First-principles data

Task: estimate the GGA-PBE result for TaVO<sub>5</sub> in #11.
Answer: cell volume 185.4 Å³ and number of formula units Z 2

Q: What does DFT-LDA give for Y<sub>2</sub>SeTe<sub>2</sub> in #38?
A: The unit cell volume is 336.5 Å³, the number of formula units Z is 2 and the volume per atom is 33.65 Å³.

Task: estimate the GGA-PBEsol result for CaRhGe in P4/nmm.
Answer: conventional cell volume 118.6 Å³ and number of atoms in the cell 6

Task: estimate the r²SCAN result for MgSnTe<sub>2</sub> in #129.
Answer: unit-cell volume 473.1 Å³, number of formula units Z 4 and volume per atom 29.57 Å³

Q: What does r2SCAN+rVV10 give for Sr<sub>3</sub>Ir<sub>2</sub>Sb<sub>3</sub> in #63?
A: The cell volume V (32 atoms) is 840.3 Å³ and the volume per atom is 26.26 Å³.

Task: estimate the mBEEF result for ZnAlInTiO6 in R3.
Answer: conventional cell volume (hexagonal axes) 317.6 Å³, number of atoms in the cell 30 and volume per atom 10.59 Å³

Task: estimate the r2SCAN+U result for CuSeO4 in C2/c.
Answer: unit cell volume 341.5 Å³ and number of formula units Z 4

Q: What does vdW-DF3-opt2 give for Ti<sub>4</sub>WRu<sub>3</sub> in #123?
A: The unit cell volume is 117.7 Å³, the number of formula units Z is 1 and the volume per atom is 14.71 Å³.

Q: What does SCAN+rVV10 give for Al<sub>2</sub>Sn<sub>4</sub>O<sub>11</sub> in #2?
A: The cell volume V is 210.9 Å³, the number of atoms in the cell is 17 and the volume per atom is 12.41 Å³.

Task: estimate the HSE result for Rb<sub>2</sub>CdF<sub>4</sub> in #139.
Answer: unit cell volume 276.8 Å³ and number of formula units Z 2

Q: What does r²SCAN give for TlGa3AlAs5 in R3m?
A: The unit cell volume (hexagonal axes, Z = 3) is 727.3 Å³.

Task: estimate the HSE result for TiVF<sub>6</sub> in #225.
Answer: conventional cell volume (Z = 4) 482.2 Å³

Q: What does GGA-PBEsol give for Sc<sub>3</sub>In<sub>2</sub>Sn in #123?
A: The conventional cell volume (6 atoms) is 130.2 Å³ and the volume per atom is 21.71 Å³.

Q: What does r2SCAN+rVV10 give for Ta<sub>2</sub>Se<sub>3</sub> in #11?
A: The unit cell volume (Z = 2) is 199.4 Å³.

Task: estimate the GGA-PBE result for InAlS<sub>3</sub> in #161.
Answer: volume of the unit cell (hexagonal axes) 598.0 Å³ and number of atoms in the cell 30

Q: What does r2SCAN+D3(BJ) give for Ca<sub>3</sub>SnSe<sub>4</sub> in #123?
A: The unit cell volume is 209.2 Å³ and the number of atoms in the cell is 8.